Within r²SCAN, trigonal LiAc<sub>3</sub>Ti<sub>2</sub>O<sub>9</sub> (space group P-3m1, No. 164) is found to have an electron effective mass m<sub>n</sub>* (density of states) of 2.2 m0, a conduction band effective density of states N<sub>c</sub> at 300 K of 8.4e+19 per cm³, an energy offset of the second conduction band from the first of 0.05 eV, a m<sub>h</sub> of 1.8 m0, a hole DOS mass m<sub>dh</sub> of 3.4 m0 and an effective density of states at the valence band edge at 300 K of 1.6e+20 per cm³.

Within r²SCAN+rVV10, monoclinic Na<sub>4</sub>PbSi<sub>2</sub>Te<sub>6</sub> (space group C2, No. 5) is found to have an electron effective mass m<sub>n</sub>* (density of states) of 0.77 m0, a conduction band effective density of states N<sub>c</sub> at 300 K of 1.7e+19 per cm³, an energy offset of the second conduction band from the first of 0.39 eV, a m<sub>h</sub> of 1.1 m0, a hole DOS mass m<sub>dh</sub> of 3.0 m0 and an effective density of states at the valence band edge at 300 K of 1.3e+20 per cm³.

monoclinic Sr<sub>4</sub>AsPBr<sub>2</sub> (space group P2/m, No. 10) was studied in r²SCAN+rVV10, where its electron effective mass m<sub>n</sub>* (density of states) equals 1.1 m0, its conduction band effective density of states N<sub>c</sub> at 300 K equals 2.7e+19 per cm³, its energy offset of the second conduction band from the first equals 0.00 eV, its m<sub>h</sub> equals 2.2 m0, its hole DOS mass m<sub>dh</sub> equals 3.1 m0 and its effective density of states at the valence band edge at 300 K equals 1.4e+20 per cm³.

monoclinic PmTb<sub>2</sub>HoN<sub>4</sub> (space group P2/m, No. 10) was studied in r²SCAN, where its electron effective mass m<sub>n</sub>* (density of states) equals 0.46 m0, its conduction band effective density of states N<sub>c</sub> at 300 K equals 7.8e+18 per cm³, its energy offset of the second conduction band from the first equals 0.01 eV, its m<sub>h</sub> equals 0.48 m0, its hole DOS mass m<sub>dh</sub> equals 0.96 m0 and its effective density of states at the valence band edge at 300 K equals 2.3e+19 per cm³.

Within r²SCAN+U, V(SeO3)2 (space group P21/c) is found to have an electron effective mass m<sub>n</sub>* (density of states) of 1.3 m0, a conduction band effective density of states N<sub>c</sub> at 300 K of 3.8e+19 per cm³, an energy distance to the next-lowest conduction band with the same spin orientation of 0.10 eV, an absolute energy difference between the majority- and minority-spin conduction band edges of 0.76 eV, a m<sub>h</sub> of 3.1 m0 and a hole DOS mass m<sub>dh</sub> of 3.9 m0.

Within r²SCAN+rVV10, hexagonal Cs<sub>3</sub>Te<sub>2</sub>S (space group P-62m, No. 189) is found to have an electron effective mass m<sub>n</sub>* (density of states) of 0.96 m0, a conduction band effective density of states N<sub>c</sub> at 300 K of 2.3e+19 per cm³, an energy offset of the second conduction band from the first of 0.07 eV, a m<sub>h</sub> of 2.2 m0, a hole DOS mass m<sub>dh</sub> of 6.3 m0 and an effective density of states at the valence band edge at 300 K of 4e+20 per cm³.

monoclinic KYb(CO<sub>3</sub>)<sub>2</sub> (space group C2/c, No. 15) was studied in r²SCAN, where its electron effective mass m<sub>n</sub>* (density of states) equals 16 m0, its conduction band effective density of states N<sub>c</sub> at 300 K equals 1.6e+21 per cm³, its energy distance to the next-lowest conduction band with the same spin orientation equals 0.00 eV, its absolute energy difference between the majority- and minority-spin conduction band edges equals 4.51 eV, its m<sub>h</sub> equals 2.6 m0 and its hole DOS mass m<sub>dh</sub> equals 2.6 m0.

Within r²SCAN+U, tetragonal ZnFeSi<sub>4</sub>O<sub>10</sub> (space group P4/ncc, No. 130) is found to have an electron effective mass m<sub>n</sub>* (density of states) of 0.70 m0, a conduction band effective density of states N<sub>c</sub> at 300 K of 1.5e+19 per cm³, an energy distance to the next-lowest conduction band with the same spin orientation of 0.04 eV, a hole DOS mass m<sub>dh</sub> of 29 m0, an effective density of states at the valence band edge at 300 K of 4e+21 per cm³ and a valence-band separation E<sub>v1</sub> − E<sub>v2</sub> within the VBM spin channel of 0.00 eV.

Within r²SCAN+rVV10, triclinic C<sub>10</sub>H<sub>9</sub>BrO<sub>5</sub> (space group P-1, No. 2) is found to have an electron effective mass m<sub>n</sub>* (density of states) of 3.5 m0, a conduction band effective density of states N<sub>c</sub> at 300 K of 1.7e+20 per cm³, an energy offset of the second conduction band from the first of 0.23 eV, a m<sub>h</sub> of 7.2 m0, a hole DOS mass m<sub>dh</sub> of 6.0 m0 and an effective density of states at the valence band edge at 300 K of 3.7e+20 per cm³.

Within r²SCAN+rVV10, triclinic Rb<sub>2</sub>ZnP<sub>2</sub>Se<sub>6</sub> (space group P-1, No. 2) is found to have an electron effective mass m<sub>n</sub>* (density of states) of 1.7 m0, a conduction band effective density of states N<sub>c</sub> at 300 K of 5.7e+19 per cm³, an energy offset of the second conduction band from the first of 0.15 eV, a m<sub>h</sub> of 2.5 m0, a hole DOS mass m<sub>dh</sub> of 3.4 m0 and an effective density of states at the valence band edge at 300 K of 1.6e+20 per cm³.

Within r²SCAN+rVV10, orthorhombic CsCeNiS<sub>3</sub> (space group Cmcm, No. 63) is found to have an electron effective mass m<sub>n</sub>* (density of states) of 8.7 m0, a conduction band effective density of states N<sub>c</sub> at 300 K of 6.5e+20 per cm³, an energy distance to the next-lowest conduction band with the same spin orientation of 0.00 eV, a m<sub>h</sub> of 8.0 m0, a hole DOS mass m<sub>dh</sub> of 10 m0 and an effective density of states at the valence band edge at 300 K of 7.9e+20 per cm³.

Within r²SCAN, Li2LaPrO2Te2 (space group P4mm, #99) is found to have an electron effective mass m<sub>n</sub>* (density of states) of 2.4 m0, a conduction band effective density of states N<sub>c</sub> at 300 K of 9.6e+19 per cm³, an energy offset of the second conduction band from the first of 0.24 eV, a m<sub>h</sub> of 0.59 m0, a hole DOS mass m<sub>dh</sub> of 3.2 m0 and an effective density of states at the valence band edge at 300 K of 1.5e+20 per cm³.

orthorhombic Ca(SCN)<sub>2</sub>·2H<sub>2</sub>O (space group Pnma, No. 62) was studied in r²SCAN+rVV10, where its electron effective mass m<sub>n</sub>* (density of states) equals 3.6 m0, its conduction band effective density of states N<sub>c</sub> at 300 K equals 1.7e+20 per cm³, its energy offset of the second conduction band from the first equals 0.00 eV, its m<sub>h</sub> equals 2.2 m0, its hole DOS mass m<sub>dh</sub> equals 6.5 m0 and its effective density of states at the valence band edge at 300 K equals 4.1e+20 per cm³.

Within r²SCAN+rVV10, orthorhombic Cs<sub>2</sub>PtICl<sub>3</sub> (space group Amm2, No. 38) is found to have an electron effective mass m<sub>n</sub>* (density of states) of 1.5 m0, a conduction band effective density of states N<sub>c</sub> at 300 K of 4.4e+19 per cm³, an energy offset of the second conduction band from the first of 2.66 eV, a m<sub>h</sub> of 4.7 m0, a hole DOS mass m<sub>dh</sub> of 5.6 m0 and an effective density of states at the valence band edge at 300 K of 3.4e+20 per cm³.

orthorhombic Cs<sub>2</sub>MnPo<sub>2</sub> (space group Ibam, No. 72) was studied in r²SCAN+rVV10, where its electron effective mass m<sub>n</sub>* (density of states) equals 0.27 m0, its conduction band effective density of states N<sub>c</sub> at 300 K equals 3.6e+18 per cm³, its energy distance to the next-lowest conduction band with the same spin orientation equals 0.52 eV, its m<sub>h</sub> equals 3.8 m0, its hole DOS mass m<sub>dh</sub> equals 6.3 m0 and its effective density of states at the valence band edge at 300 K equals 4e+20 per cm³.

Within r²SCAN, triclinic Rb<sub>4</sub>PoO<sub>4</sub> (space group P-1, No. 2) is found to have an electron effective mass m<sub>n</sub>* (density of states) of 7.1 m0, a conduction band effective density of states N<sub>c</sub> at 300 K of 4.7e+20 per cm³, an energy offset of the second conduction band from the first of 0.17 eV, a m<sub>h</sub> of 17 m0, a hole DOS mass m<sub>dh</sub> of 15 m0 and an effective density of states at the valence band edge at 300 K of 1.4e+21 per cm³.

Within r²SCAN+rVV10, Cs3Tm2YS6 (space group C2/m) is found to have an electron effective mass m<sub>n</sub>* (density of states) of 1.1 m0, a conduction band effective density of states N<sub>c</sub> at 300 K of 3.1e+19 per cm³, an energy offset of the second conduction band from the first of 0.60 eV, a m<sub>h</sub> of 0.98 m0, a hole DOS mass m<sub>dh</sub> of 1.9 m0 and an effective density of states at the valence band edge at 300 K of 6.6e+19 per cm³.

Within r²SCAN, tetragonal Al<sub>2</sub>WO<sub>6</sub> (space group P4<sub>2</sub>/mnm, No. 136) is found to have an electron effective mass m<sub>n</sub>* (density of states) of 1.2 m0, a conduction band effective density of states N<sub>c</sub> at 300 K of 3.2e+19 per cm³, an energy offset of the second conduction band from the first of 0.98 eV, a m<sub>h</sub> of 1.7 m0, a hole DOS mass m<sub>dh</sub> of 1.7 m0 and an effective density of states at the valence band edge at 300 K of 5.6e+19 per cm³.

Within r²SCAN+U, Rb2NiAuO4 (space group Cm) is found to have an electron effective mass m<sub>n</sub>* (density of states) of 28 m0, a conduction band effective density of states N<sub>c</sub> at 300 K of 3.7e+21 per cm³, an energy distance to the next-lowest conduction band with the same spin orientation of 0.18 eV, a m<sub>h</sub> of 3.2 m0, a hole DOS mass m<sub>dh</sub> of 5.8 m0 and an effective density of states at the valence band edge at 300 K of 3.5e+20 per cm³.

monoclinic NaTlFe<sub>2</sub>I<sub>8</sub> (space group C2/m, No. 12) was studied in r²SCAN+U+rVV10, where its electron effective mass m<sub>n</sub>* (density of states) equals 14 m0, its conduction band effective density of states N<sub>c</sub> at 300 K equals 1.3e+21 per cm³, its energy distance to the next-lowest conduction band with the same spin orientation equals 0.00 eV, its m<sub>h</sub> equals 3.8 m0, its hole DOS mass m<sub>dh</sub> equals 4.6 m0 and its effective density of states at the valence band edge at 300 K equals 2.5e+20 per cm³.

Within r²SCAN+rVV10, orthorhombic K<sub>2</sub>NaCdBr<sub>5</sub> (space group Cmc2<sub>1</sub>, No. 36) is found to have an electron effective mass m<sub>n</sub>* (density of states) of 0.42 m0, a conduction band effective density of states N<sub>c</sub> at 300 K of 6.9e+18 per cm³, an energy offset of the second conduction band from the first of 0.71 eV, a m<sub>h</sub> of 6.7 m0, a hole DOS mass m<sub>dh</sub> of 7.5 m0 and an effective density of states at the valence band edge at 300 K of 5.1e+20 per cm³.

Within r²SCAN+rVV10, triclinic C<sub>14</sub>H<sub>12</sub>Cl<sub>2</sub>N<sub>2</sub>O (space group P-1, No. 2) is found to have an electron effective mass m<sub>n</sub>* (density of states) of 4.9 m0, a conduction band effective density of states N<sub>c</sub> at 300 K of 2.7e+20 per cm³, an energy offset of the second conduction band from the first of 0.02 eV, a m<sub>h</sub> of 15 m0, a hole DOS mass m<sub>dh</sub> of 8.4 m0 and an effective density of states at the valence band edge at 300 K of 6.1e+20 per cm³.

Within r²SCAN+rVV10, orthorhombic CsNaLiBr<sub>3</sub> (space group Cmcm, No. 63) is found to have an electron effective mass m<sub>n</sub>* (density of states) of 0.35 m0, a conduction band effective density of states N<sub>c</sub> at 300 K of 5.2e+18 per cm³, an energy offset of the second conduction band from the first of 0.78 eV, a m<sub>h</sub> of 5.3 m0, a hole DOS mass m<sub>dh</sub> of 6.5 m0 and an effective density of states at the valence band edge at 300 K of 4.1e+20 per cm³.

trigonal MgHgS<sub>2</sub> (space group P3m1, No. 156) was studied in r²SCAN, where its electron effective mass m<sub>n</sub>* (density of states) equals 0.15 m0, its conduction band effective density of states N<sub>c</sub> at 300 K equals 1.5e+18 per cm³, its energy offset of the second conduction band from the first equals 4.05 eV, its m<sub>h</sub> equals 1.9 m0, its hole DOS mass m<sub>dh</sub> equals 4.1 m0 and its effective density of states at the valence band edge at 300 K equals 2e+20 per cm³.